1. Cs₂Sn₂O₃ (No. 199): HSE06 with spin-orbit coupling offset of the lowest direct bandgap above the fundamental bandgap (HSE06 hybrid functional with spin–orbit interaction) 0.00 eV, spin–orbit lowering of the HSE06 gap E_g 0.09 eV